{"compound": "GeSb4S7", "space_group": "P21/m, No. 11", "system": "arsenic at the germanium position (AsGe)", "method": "r2SCAN+rVV10 with HSE06 band edges", "(-1/+1) defect level above the top of the valence band [eV]": 1.35, "(-1/+1) defect level below the bottom of the conduction band [eV]": 0.28}
{"compound": "Sr2Pd3Ga2", "space_group": "C2/m, No. 12", "method": "DFT (r2SCAN)", "4d-projected local density of states at the Fermi level per eV per strontium atom": 0.37, "4d-projected local density of states at the Fermi level per eV per palladium atom": 0.18, "4s-projected local density of states at the Fermi level per eV per gallium atom": 0.056, "4p-projected local density of states at the Fermi level per eV per gallium atom": 0.64}
{"compound": "cinnabar-type HgSe", "space_group": "P3221", "system": "Hg vacancy, in the growth that favours it most", "method": "r2SCAN+rVV10 with HSE06 band edges", "ΔH_f (E_F = E_VBM + E_g/2) [eV]": 1.10}
{"compound": "HoBi7Zn16V8O48", "space_group": "P1, No. 1", "method": "DFT (r2SCAN)", "ρ [g/cm³]": 6.20, "decomposition energy ΔE_d (compound minus competing phases) [meV atom⁻¹]": 17}